Simulation summary

## monoclinic Cd1 Cu2 Ge1 S2 Te2 (C2), indium substituting for cadmium
r²SCAN with HSE06 band edges results
(+/0) donor level above the valence band: 1.03 eV
donor ionization energy (+/0): 0.01 eV

## cubic H6 Li2 Pt1 (Fm-3m), platinum interstitial
DD-RSH-CAM results
remark: further charges may be stable
(4+/3+) transition level above the valence band: 1.96 eV
(4+/3+) transition level below the conduction band: 2.95 eV
(3+/2+) triple donor level above the valence band: 2.04 eV
(3+/2+) triple donor level below the conduction band: 2.87 eV
(2+/+) double donor level above the valence band: 2.51 eV
(2+/+) double donor level below the conduction band: 2.40 eV

## perovskite LaInO3, antisite lanthanum on the indium sublattice
r²SCAN with HSE06 band edges results
(+/0) donor level above the valence band: 0.50 eV
donor ionization energy (+/0): 3.80 eV

## monoclinic La1 O12 Y7 (C2/c), nitrogen substituting for oxygen, Wyckoff site 8f, x = 0.11, y = 0.13, z = 0.76
HSE results
(3+/2+) triple donor level above the valence band: 1.21 eV
(3+/2+) triple donor level below the conduction band: 4.36 eV
acceptor ionization energy (0/−): 2.42 eV
(0/−) acceptor level below the conduction band: 3.15 eV

## stibiocolumbite (NbSbO4), tin substituting for antimony
DD-RSH-CAM results
(+/−) transition level above the valence band: 1.82 eV
(+/−) transition level below the conduction band: 2.48 eV

## orthorhombic N2 S3 Y4 (Pnnm), nitrogen vacancy
HSE results
remark: further charges may be stable
(3+/2+) triple donor level above the valence band: 1.26 eV
(3+/2+) triple donor level below the conduction band: 0.86 eV

## orthorhombic Ga2 O3 (Pbcn), erbium substituting for gallium
r²SCAN with HSE06 band edges results
remark: further charges may be stable; 4f levels left out
(+/0) donor level above the valence band: 0.95 eV
donor ionization energy (+/0): 3.35 eV

## cubic C (Fd-3m), vacancy
HSE results
(−/2−) double acceptor level above the valence band: 4.79 eV
(−/2−) double acceptor level below the conduction band: 0.52 eV

## cubic S3 Se1 Zn4 (P-43m), fluorine substituting for selenium
r²SCAN with HSE06 band edges results
(+/−) transition level above the valence band: 2.34 eV
(+/−) transition level below the conduction band: 0.69 eV

## sinoite (Si2ON2), nitrogen vacancy
HSE results
remark: further charges may be stable
(+/0) donor level above the valence band: 2.95 eV
donor ionization energy (+/0): 3.63 eV
acceptor ionization energy (0/−): 3.60 eV
(0/−) acceptor level below the conduction band: 2.98 eV
(−/2−) double acceptor level above the valence band: 6.13 eV
(−/2−) double acceptor level below the conduction band: 0.46 eV

## Sr2Zn2As3 (C2/m), Te on As's site, site 4i at 0.35 0 0.71
r²SCAN with HSE06 band edges results
(+/0) donor level above the valence band: 0.64 eV
donor ionization energy (+/0): 0.01 eV

## trigonal Ge3 Se2 Te1 (P3m1), fluorine substituting for selenium, 1c site (2/3, 1/3, 0.12)
r²SCAN+rVV10 with HSE06 band edges results
remark: further charges may be stable
(+/−) transition level above the valence band: 0.53 eV
(+/−) transition level below the conduction band: 0.16 eV